Calculated properties

Al$_{2}$Fe$_{3}$W$_{2}$ (R3m) / r²SCAN / cell volume (hexagonal axes, Z = 3) 278.9 Å³
Al$_{2}$C$_{3}$Zr$_{5}$ (R$\bar{3}$m) / GGA-PBEsol / cell volume (hexagonal axes) 485.5 Å³ / number of atoms in the cell 30